DFT results

formula, symmetry, method, mean distance from Ga to its 4 nearest neighbours [Å], mean distance from Al to its 4 nearest neighbours [Å]
monoclinic Al₃GaO₄, "C2, #5", DFT (r2SCAN), 2.062, 1.907